Computed values

[DFT-r2SCAN] 4H-ZnS (space group P63mc): computed Kane energy E_P of the lowest direct interband transition = 7.21 eV
[DFT-r2SCAN] BaLa2NbN4F (space group I4/mcm): computed Kane energy E_P of the lowest direct interband transition = 0.00 eV